Task: estimate the DD-PBE0 result for Cl6 In1 Tl2 Y1 (R3).
Answer: calculated direct band gap 5.167 eV

Q: What does HISS give for the (110) facet of Pb3 S3 Se2 Sn2 (I4mm) (11.8 Å film)?
A: The calculated direct band gap is 1.922 eV.

Task: estimate the HSE06 result for F3 La1 (P6<sub>3</sub>/mmc).
Answer: calculated direct band gap 9.579 eV
Experiment gives F3 La1 (P-3c1) a band gap of 10.0 eV (approximate).

Task: estimate the OFR2 result for Mg3 Se2 Te1 (Immm) (+1% biaxial strain in the (010) plane).
Answer: calculated direct band gap 1.114 eV